Calculated properties

tetragonal Ag4 Au4 Cu1 in #139
functional: r²SCAN
resistivity times mean free path along worst axis: 10.6 ×10⁻¹⁶ Ω m²

monoclinic Ge9 Si5 Sn2 in #8
functional: GFN1-xTB (tight binding)
density of states within about 0.4 eV of the Fermi level: 0.111 states/eV per atom